GaAlPN in I212121, #24 / PBE / volume of the conventional unit cell: 245.4 Å³ / number of atoms in the cell: 16
ZnBe2Se3 in Cc, #9 / r²SCAN+rVV10 / volume of the conventional unit cell (24 atoms): 449.0 Å³
Sr2Ni(BO3)2 in C2/m, #12 / r²SCAN+U / volume of the conventional unit cell (22 atoms): 247.9 Å³
ZrCoHg in P-62m, #189 / PBEsol / volume of the conventional unit cell: 151.2 Å³ / number of atoms in the cell: 9 / volume per atom: 16.80 Å³